Within the study of adsorption in HSE06+D4 (starting from r2SCAN's structures), the (0001) surface plane of hexagonal PtIn [P6/mmm] (slab: large) is found to have an adsorption energy of hydrogen from HSE06 with the D4 dispersion correction of -0.71 eV.